First-principles data

As1 Mn1 Pt1 (F-43m, No. 216) by r²SCAN → magnetic moment 4.12 μB/formula unit
Mn4 Ni5 (I4/mmm, No. 139) by GGA-PBEsol (remark: not the ground state) → magnetic moment 14.27 μB/formula unit
Y2CrN3 (Immm) by r²SCAN → magnetic moment 0.00 μB/formula unit
MnFe2Co (P-6m2) by r²SCAN (remark: another spin order may be lower) → magnetic moment 11.14 μB/formula unit
C3 La2 N6 (C2/m, No. 12) by HSE → magnetic moment 0.00 μB/formula unit
Ag3 Al5 Ba1 (Cmcm, No. 63) by r²SCAN → magnetic moment 0.00 μB/formula unit
NaLu5C2O4 (C2/m) by r²SCAN → magnetic moment 0.00 μB/formula unit
Rb3LaIrO6 (P63/mmc) by r²SCAN → magnetic moment 0.00 μB/formula unit
Na4LiPa3Te8 (R-3m) by r²SCAN+rVV10 → magnetic moment 4.0 μB/formula unit
Ca1 O6 Sr1 Tc2 (Pmn2<sub>1</sub>, No. 31) by r²SCAN → magnetic moment 0.00 μB/formula unit
Ba5 In1 Pd2 (I4/mcm, No. 140) by r²SCAN → magnetic moment 0.42 μB/formula unit
Li1 Nb1 S8 W3 (P6<sub>3</sub>/mmc, No. 194) by r²SCAN → magnetic moment 0.00 μB/formula unit
Cu2 Mo2 O5 (P2<sub>1</sub>/c, No. 14) by r²SCAN (remark: the magnetic order is undecided) → magnetic moment 0.40 μB/formula unit
As2 La1 Ru2 (I4/mmm, No. 139) by r²SCAN → magnetic moment 0.00 μB/formula unit
In3 Sc10 Te3 (P-62m, No. 189) by r²SCAN → magnetic moment 0.00 μB/formula unit
Zr8C4O3 (R-3m) by r²SCAN → magnetic moment 0.00 μB/formula unit